Simulation summary

Calculations on Na₄V₂(PO₄)₃ in R3̄c, #167 (element: Na) with DFT (r2SCAN) yield a mean binding energy of sodium in the compound of 2.82 eV/atom, an average voltage for complete sodium deintercalation of 2.82 V, a (V_filled − V_empty)/V_empty for Na insertion of 12.7 %, an energy above competing phases after complete Na removal of 26 meV per atom and a theoretical specific energy as a cathode material for sodium batteries of 631 Wh/kg.